cubic Ca<sub>4</sub>P<sub>6</sub>N<sub>12</sub>S (I-43m, #217)
functional: DFT (r2SCAN)
Ca-projected mean phonon frequency: 207 cm⁻¹
P-projected mean phonon frequency: 588 cm⁻¹
N-projected mean phonon frequency: 642 cm⁻¹
S-projected mean phonon frequency: 212 cm⁻¹

orthorhombic aluminum oxyfluoride (Pnma, #62)
functional: DFT (r2SCAN)
Al-projected mean phonon frequency: 455 cm⁻¹
O-projected mean phonon frequency: 547 cm⁻¹
F-projected mean phonon frequency: 339 cm⁻¹

tetradymite-type Sb<sub>2</sub>Te<sub>2</sub>Se
functional: r2SCAN+rVV10
average phonon wavenumber: 95 cm⁻¹
first-moment Debye temperature: 183 K
largest gap in the phonon spectrum: 0 cm⁻¹
zero-point energy correction: 17.7 meV atom⁻¹
heat capacity per unit mass at constant volume and 298 K: 0.212 kJ/(kg K)

rhombohedral ordered Ba<sub>0.8</sub>Sr<sub>0.2</sub>Te (R-3m, #166)
functional: r2SCAN+rVV10
Ba-projected mean phonon frequency: 83 cm⁻¹
Sr-projected mean phonon frequency: 100 cm⁻¹
Te-projected mean phonon frequency: 84 cm⁻¹

hexagonal CaAgP (P-62m, #189)
functional: DFT (r2SCAN)
Ca-projected mean phonon frequency: 187 cm⁻¹
Ag-projected mean phonon frequency: 83 cm⁻¹
P-projected mean phonon frequency: 228 cm⁻¹

SrAs2O6 (P63/mcm)
functional: DFT (r2SCAN)
Sr-projected mean phonon frequency: 140 cm⁻¹
As-projected mean phonon frequency: 320 cm⁻¹
O-projected mean phonon frequency: 506 cm⁻¹

hexagonal La<sub>3</sub>CuSnS<sub>7</sub> (P6<sub>3</sub>, #173)
functional: DFT (r2SCAN)
La-projected mean phonon frequency: 105 cm⁻¹
Cu-projected mean phonon frequency: 137 cm⁻¹
Sn-projected mean phonon frequency: 149 cm⁻¹
S-projected mean phonon frequency: 230 cm⁻¹

tetragonal RuIrO<sub>4</sub> (I4<sub>1</sub>md, #109)
functional: DFT (r2SCAN)
Ru-projected mean phonon frequency: 267 cm⁻¹
Ir-projected mean phonon frequency: 208 cm⁻¹
O-projected mean phonon frequency: 533 cm⁻¹